Simulation summary

Crystal, Symmetry, Functional, Volume of the unit cell (hexagonal axes) [Å³], Number of formula units Z
Ge2SiC, "R3m, #160", DFT-LDA, 193.1, 3